hexagonal ruthenium(0001) on cubic osmium monosilicide (110)
functional: r2SCAN+rVV10
remark: this method failed a lab check: work of separation
ideal work of separation (W_sep): 4.56 J/m2

trigonal selenium(10-10) on trigonal lanthanum oxysulfide (01-11)
functional: r2SCAN+rVV10
ideal work of separation (W_sep): 0.38 J/m2
minimum distance across the interface d_min: 2.63 Å
interface dipole Δ: 0.34 eV

trigonal platinum diselenide (0001) on rhombohedral diyttrium carbide (0001)
functional: r2SCAN+rVV10
ideal work of separation (W_sep): 2.89 J/m2
minimum distance across the interface d_min: 2.92 Å
CPD: 0.99 eV

cubic thorium mononitride (111) on cubic holmium monotelluride (100)
functional: r2SCAN+rVV10
ideal work of separation (W_sep): 2.24 J/m2
minimum distance across the interface d_min: 2.14 Å
CPD: 1.60 eV

trigonal BaMg2Sb2(10-11) on tetragonal platinum(II) sulfide (110)
functional: r2SCAN+rVV10
ideal work of separation (W_sep): 1.25 J/m2
minimum distance across the interface d_min: 2.43 Å
interface dipole Δ: -1.97 eV

antimony(0001) deposited on dititanium nitride (111) (anti-rutile type)
functional: r2SCAN+rVV10
remark: this method failed its lab check
separation work: 1.36 J/m2
Wad (capped at 2γ_metal): 0.60 J/m2
equilibrium wetting angle θeq: 0 degrees

cubic calcium oxide (100) on rhombohedral barium hexafluorosilicate (11-20)
functional: r2SCAN+rVV10
ideal work of separation (W_sep): 0.524 J/m2
minimum distance across the interface d_min: 2.36 Å
interface dipole Δ: -0.848 eV

fcc gold(111) on orthorhombic gadolinium aluminate (110), coincidence cell 2
functional: r2SCAN+rVV10
remark: this method failed a lab check: work of separation
ideal work of separation (W_sep): 0.832 J/m2

P4mm BaTiO3(110) on P42/mnm MnF2(100)
functional: r2SCAN+rVV10
ideal work of separation (W_sep): 1.38 J/m2
minimum distance across the interface d_min: 1.98 Å
interface dipole Δ: -1.21 eV

P63/mmc Re(0001) on Pnma Co2Si(001)
functional: r2SCAN+rVV10
ideal work of separation (W_sep): 4.98 J/m2
minimum distance across the interface d_min: 2.41 Å
CPD: 0.311 eV

hexagonal niobium nitride (10-10) on C49 zirconium disilicide (010)
functional: r2SCAN+rVV10
ideal work of separation (W_sep): 2.89 J/m2
minimum distance across the interface d_min: 2.14 Å

P63/mmc Hf(0001) on Fd-3m TiW(100) [bcc (100)]
functional: r2SCAN+rVV10
ideal work of separation (W_sep): 3.77 J/m2
minimum distance across the interface d_min: 2.62 Å
CPD: 0.87 eV

Cu(111) on MoO2(010) (tugarinovite structure)
functional: r2SCAN+rVV10
separation work: 1.10 J/m2
Wad (capped at 2γ_metal): 1.10 J/m2
equilibrium wetting angle θeq: 114 degrees
interface spacing: 1.56 Å

cubic barium fluoride (110) on ferroelectric orthorhombic zirconia(110), coincidence cell 2
functional: r2SCAN+rVV10
ideal work of separation (W_sep): 1.19 J/m2
minimum distance across the interface d_min: 2.12 Å
interface dipole Δ: -1.70 eV

hexagonal molybdenum disulfide (0001) on rhombohedral lanthanum aluminate (10-14), coincidence cell 3
functional: r2SCAN+rVV10
ideal work of separation (W_sep): 0.387 J/m2
minimum distance across the interface d_min: 2.87 Å
interface dipole Δ: 0.0134 eV

P63/mmc Ru(10-10) on R-3c NaNO3(10-14)
functional: r2SCAN+rVV10
remark: this method failed a lab check: work of separation
ideal work of separation (W_sep): 0.595 J/m2

tetragonal copper dialuminide (211) on fluorite-type nickel disilicide (111)
functional: r2SCAN+rVV10
ideal work of separation (W_sep): 2.17 J/m2
minimum distance across the interface d_min: 2.40 Å
CPD: -0.405 eV

zircon-type tantalum borate (110) on hexagonal beryllium oxide (10-10)
functional: r2SCAN+rVV10
ideal work of separation (W_sep): 0.57 J/m2
minimum distance across the interface d_min: 1.87 Å
interface dipole Δ: -1.47 eV

rhombohedral barium hexafluorostannate (10-10) on tetragonal zirconia(001)
functional: r2SCAN+rVV10
ideal work of separation (W_sep): 1.02 J/m2
minimum distance across the interface d_min: 1.98 Å
interface dipole Δ: -0.915 eV

cubic sodium bromide (110) on cubic titanium cobalt antimonide (110), coincidence cell 2
functional: r2SCAN+rVV10
ideal work of separation (W_sep): 1.12 J/m2
minimum distance across the interface d_min: 2.56 Å
interface dipole Δ: -1.72 eV

orthorhombic ZrGeTe4(010) on tetragonal AlInP2(100) [zincblende (110)]
functional: r2SCAN+rVV10
ideal work of separation (W_sep): 0.362 J/m2
minimum distance across the interface d_min: 2.95 Å
interface dipole Δ: -0.751 eV

P4/mmm FeNi(001) on Pnma SrSnO3(010)
functional: r2SCAN+rVV10
remark: this method failed a lab check: work of separation
ideal work of separation (W_sep): 2.59 J/m2

fcc cobalt(110) on tetragonal calcium molybdate (112)
functional: r2SCAN+rVV10
remark: this method failed a lab check: work of separation
ideal work of separation (W_sep): 1.27 J/m2

Fm-3m LiF(100) on Fm-3m BaS(100)
functional: r2SCAN+rVV10
ideal work of separation (W_sep): 0.354 J/m2
minimum distance across the interface d_min: 2.54 Å
interface dipole Δ: -0.225 eV

palladium(111) deposited on ruthenium dioxide (100) (rutile type)
functional: r2SCAN+rVV10
separation work: 1.90 J/m2
Wad (capped at 2γ_metal): 1.90 J/m2
equilibrium wetting angle θeq: 90 degrees
interface spacing: 1.57 Å

molybdenum(110) deposited on TaN-terminated ditantalum nitride (10−11) (ε-Fe2N type)
functional: r2SCAN+rVV10
separation work: 3.71 J/m2
Wad (capped at 2γ_metal): 3.71 J/m2
equilibrium wetting angle θeq: 84.2 degrees
interface spacing: 1.67 Å

silver(111) deposited on B-terminated ditungsten boride (001) (CuAl2 type)
functional: r2SCAN+rVV10
separation work: 2.45 J/m2
Wad (capped at 2γ_metal): 2.45 J/m2
equilibrium wetting angle θeq: 11 degrees
interface spacing: 1.81 Å

cubic calcium sulfide (100) on tetragonal Si3Ge(110) [diamond structure (100)]
functional: r2SCAN+rVV10
ideal work of separation (W_sep): 0.761 J/m2
minimum distance across the interface d_min: 2.33 Å
interface dipole Δ: -2.21 eV

Cmce Ga(100) on P42/mnm ZnF2(100)
functional: r2SCAN+rVV10
remark: this method failed a lab check: work of separation
ideal work of separation (W_sep): 0.27 J/m2

hexagonal niobium diboride (10-11) on X1-La2SiO5(010)
functional: r2SCAN+rVV10
remark: this method failed a lab check: work of separation
ideal work of separation (W_sep): 0.979 J/m2

cubic ScPt(111) on rhombohedral barium hexafluorogermanate (11-20)
functional: r2SCAN+rVV10
remark: this method failed a lab check: work of separation
ideal work of separation (W_sep): 1.46 J/m2

monoclinic alumina(100) on hexagonal potassium arsenide (10-11)
functional: r2SCAN+rVV10
ideal work of separation (W_sep): 0.433 J/m2
minimum distance across the interface d_min: 2.69 Å
interface dipole Δ: 1.47 eV